formula	space group	theory	result
monoclinic SrBa2PbTe4	P2/m, no. 10	DFT (PBEsol)	volume of the conventional unit cell (Z = 1) 306.3 Å³
orthorhombic La4NiBr5	Immm, no. 71	r²SCAN+rVV10	volume of the conventional unit cell (20 atoms) 604.2 Å³